Computed values

| Crystal | Space group | Case | Theory | Remark | Result |
|---|---|---|---|---|---|
| β-RbCrCl3 (100) surface | - | 6.0 Å thick layer | HSE06 | not the ground state | mean nearest-neighbour distance 2.584 Å; slab thickness d between the centres of the outermost atoms 4.010 Å; minimum distance between any two atoms 2.375 Å |
| Sr5N2Se2 | #12 | (001) in-plane biaxial strain of +3%, no out-of-plane cell relaxation | HSE06 | - | mean nearest-neighbour distance 2.724 Å; d_min(Se–first shell) 3.133 Å; maximum distance from Se to its first-shell neighbors 3.301 Å |
| BaZn | Pm-3m | (110) surface, 11.3 Å film | r²SCAN | - | mean nearest-neighbour distance 3.363 Å; slab thickness d between the centres of the outermost atoms 8.770 Å; minimum distance between any two atoms 3.342 Å |
| Mg2VN3 | C2/c | on the lattice of Mg2TaN3 | r²SCAN | - | mean nearest-neighbour distance 1.952 Å; average distance from the V site to its 5 nearest neighbors 1.976 Å |